DFT results

We ran r2SCAN+U on Ca2NiIrO6 (C2/m, #12) and found that its absolute value of the spin moment μS at the Ni site (SOC included) is 1.66 Bohr magnetons, its absolute value of the spin moment μS at the Ir site (SOC included) is 1.05 Bohr magnetons and its absolute value of the spin moment μS at the O site (SOC included) is 0.16 Bohr magnetons.
We ran r2SCAN on Cu3PSe4 (copper selenophosphate) (Pmn21, #31) and found that its average electron effective mass is 0.13 m₀.
We ran HSE06+SOC on electrons in BiMg2InO6 (R3) and found that its peak τ-scaled power factor σS²/τ at 300 K is 2.4 ×10¹⁰ W/(m K² s), its peak τ-scaled power factor σS²/τ at 600 K is 6.5 ×10¹⁰ W/(m K² s) and its peak τ-scaled power factor σS²/τ at 900 K is 12 ×10¹⁰ W/(m K² s).
When Ba2Cu2RuO6 (C2/m, #12) is calculated with r2SCAN, the normalized volume derivative of the magnetic moment, (V/M)(dM/dV) is 0.62 and the bulk modulus (K) is 104 GPa.
We ran r2SCAN+rVV10 on a neutral Hg-site vacancy in stannite Cu2HgSiTe4 (Hg-rich) and found that its E_form is 0.52 eV.
We ran r2SCAN+rVV10 on Ba2MnInS5 (Cmc21, #36) and found that its elastic stiffness constant C44 is 8.8 GPa, its elastic stiffness constant C55 is 28.2 GPa and its elastic stiffness constant C66 is 28.3 GPa.
When SrMgZn2Ga (Imm2, #44) is calculated with PBEsol, the resistivity ρ at 300 K is 17.2 μΩ-cm.
We ran MACE-MPA-0 (machine-learned potential) on ordered Ca2LaAl0.5In0.5O (I4/mmm, #139) and found that its θD from elastic constants is 341.7 K.
We ran r2SCAN+rVV10 on Rb3NbS4 (Pnma, #62) and found that its volume per atom is 31.5 Å3/atom.
When Pd3Cu3Au2 (Cmmm) is calculated with MVS, the density of states within about 0.2 eV of the Fermi energy is 0.364 states/eV per atom.
When ThRhGa (P-62m, #189) is calculated with r2SCAN, the Th 6d PDOS at EF (states/eV/Th atom) is 0.60, the Th 5f PDOS at EF (states/eV/Th atom) is 0.26, the Rh 4d PDOS at EF (states/eV/Rh atom) is 0.28, the Ga 4s PDOS at EF (states/eV/Ga atom) is 0.032 and the Ga 4p PDOS at EF (states/eV/Ga atom) is 0.48.
When SrF3 (P21/m, #11) is calculated with r2SCAN+SOC, the magnetocrystalline anisotropy K is 0.031 MJ/m³ and the E_MCA is 0.0054 meV per magnetic atom.
When C6H12Cl2HgN4S3 (P-1, #2) is calculated with r2SCAN+rVV10, the average electron effective mass is 1.86 m₀.
We ran r2SCAN on the (11-1) surface of Cu2Ga2SeS3 (C2) (ending in GaS2 over Cu and, on the other side, ending in CuGaSeS over Cu) and found that its surface energy γ̄ (mean of top and bottom surfaces) is 0.50 J m-2 and its directionally averaged mean tensile surface stress f is 0.5 N/m.
When Cs4PbU3S12 (Im-3m, #229) is calculated with r2SCAN+rVV10, the energy above the convex hull is 28 meV atom⁻¹, the cohesive energy is 4.46 eV atom⁻¹, the mass density is 5.28 g/cc and the formation energy E_f calculated with spin–orbit coupling (SOC) is -1.407 eV atom⁻¹.
We ran r2SCAN on Sc4As3S (Cmmm, #65) (+2% biaxial strain in the (001) plane, other dimensions held) (remark: without LO-TO splitting) and found that its highest Γ-point phonon frequency is 274 1/cm.
When GaO (gallium monoxide) (P41212, #92) is calculated with r2SCAN, the volume per atom is 16.0 Å3/atom.
When Mg2Y3Tl (P-3m1, #164) is calculated with r2SCAN, the density of states within about 0.2 eV of the Fermi energy is 0.780 states/eV per atom, the Voigt–Reuss–Hill shear modulus is 30.96 GPa, the VRH-averaged elastic modulus E is 77.33 GPa, the single-crystal elastic constant C11 is 107.5 GPa, the single-crystal elastic constant C12 is 30.71 GPa and the single-crystal elastic constant C13 is 17.23 GPa.
We ran r2SCAN+SOC on MoNi14Cu (P4/mmm) and found that its Mo orbital moment for magnetization along the c axis is 0.000 Bohr magnetons, its Cu orbital moment for magnetization along the c axis is -0.001 Bohr magnetons, its Mo orbital moment for magnetization along the a axis is -0.003 Bohr magnetons and its Cu orbital moment for magnetization along the a axis is 0.003 Bohr magnetons.
When CaCeN2 (I41/amd, #141) is calculated with r2SCAN+SOC, the VB spin splitting is 0.00 meV, the spin-splitting parameter α of the valence band is 0.00 eV Å, the energy separation of the spin-split conduction bands is 0.00 meV and the CB spin-splitting coefficient α is 0.00 eV Å.
When Mg4RhCu (P4/mmm) is calculated with r2SCAN (remark: metallic, and in good metals electrons carry most of the heat), the electron thermal conductivity ke at 300 K (WF law) is 130 W m⁻¹ K⁻¹, the K/μ is 1.44, the longitudinal sound velocity vL is 5.49 km/s, the transverse wave speed cT is 3.30 km/s, the Debye velocity is 3.65 km/s, the Debye temp. is 421 K and the minimum lattice thermal conductivity κ_min is 1.0 W m⁻¹ K⁻¹.
We ran r2SCAN on Ca3Pd2Sn3 (C2/m, #12) and found that its bare intraband plasma frequency ħω_p is 3.99 eV, its lowest of the three principal unscreened plasma energies is 3.49 eV, its ħω of the lowest plasmon is 11.80 eV, its LSPR quality factor −ε′/ε″ (λ = 633 nm) is 0.52, its solar absorptance at zero transmittance is 40 % and its visible light transmittance of a 10 nm film is 38 %.
We ran HSE06 on a substitutional Co impurity at the vanadium site in VNbO4 (Pmma, #51) (1 in 4) (remark: doubtful: it includes the strain energy of another functional's geometry) and found that its ΔE_sub is 3.11 eV.
We ran r2SCAN on ZrNiAl2 (Pnma, #62) and found that its reflectivity (450 nm) is 42 %, its reflectivity (550 nm) is 52 %, its reflectivity (633 nm) is 55 % and its reflectivity (650 nm) is 56 %.
We ran r2SCAN on Ca4AgZn3 (R-3m) and found that its Ca 3d PDOS at EF (states/eV/Ca atom) is 0.56, its Ag 4d PDOS at EF (states/eV/Ag atom) is 0.028 and its Zn 3d PDOS at EF (states/eV/Zn atom) is 0.005.
We ran r2SCAN on La5IrGe2N (Cmc21, #36) and found that its net magnetization is 0.031 T and its spin polarisation P(EF) is 35 %.
We ran r2SCAN+rVV10 on ordered In0.25Ga0.75Se (P63mc, #186) (at 600 K) and found that its frequency at which the normalised accumulated lattice thermal conductivity for 100 nm crystallites reaches 50% is 56 1/cm and its frequency at which the normalised accumulated lattice thermal conductivity for 100 nm crystallites reaches 90% is 100 1/cm.
When orthorhombic RuSb2 (101) with a tetragonal Ti5Si4 (001) overlayer is calculated with r2SCAN+rVV10 with HSE06 band edges (remark: this method failed a lab check: a barrier's change between two metals on one substrate), the electron barrier height is 0.52 eV and the hole barrier height is 0.00 eV.
When Cs2AgSe6 (P-1, #2) is calculated with r2SCAN+rVV10, the avg. Bader charge (Cs) is 0.80 e, the avg. Bader charge (Ag) is 0.34 e and the avg. Bader charge (Se) is -0.32 e.
When the NaTaO3/YScO3 interface, strained to AgTaO3 (001) is calculated with a dielectric-dependent hybrid+SOC, the valence band offset Ev(NaTaO3) − Ev(YScO3) is -0.262 eV, the calculated energy gap of NaTaO3 is 4.349 eV and the calculated energy gap of YScO3 is 6.766 eV.
We ran r2SCAN on HfNbCu (P4/nmm, #129) and found that its average interband ε₂ between 800 and 2500 nm is 28.
We ran r2SCAN on BaB2Se6 (Cmce) (at 300 K) and found that its frequency at which the normalised accumulated lattice thermal conductivity for 100 nm crystallites reaches 50% is 45 1/cm and its frequency at which the normalised accumulated lattice thermal conductivity for 100 nm crystallites reaches 90% is 168 1/cm.